{"formula": "COTe", "sg": "R3m, rhombohedral", "case": "[11-20] axis strained uniaxially by +1%", "xc": "optB88-vdW", "remark": "doubtful: the differences between the cells may be largely numerical noise or rounding; without LO-TO splitting", "maximum zone-center phonon frequency (no LO-TO splitting) [cm^-1]": 1864}
{"formula": "YAgSn", "sg": "P6_3mc, hexagonal", "xc": "r²SCAN", "compression modulus [GPa]": 78}
{"formula": "Zr2SiAsTe2", "sg": "P-4m2", "xc": "r²SCAN+rVV10", "lattice strain on going from bulk to free-standing monolayer [%]": -0.2, "layer-to-layer distance in the crystal [angstrom]": 10.02, "closest interlayer contact distance [angstrom]": 4.09}
{"formula": "Mn2Fe(PO4)3", "sg": "C2/c, monoclinic", "xc": "r²SCAN+U", "minimum P–O interatomic distance [angstrom]": 1.49, "minimum Mn–O interatomic distance [angstrom]": 1.87, "minimum Fe–O interatomic distance [angstrom]": 1.97}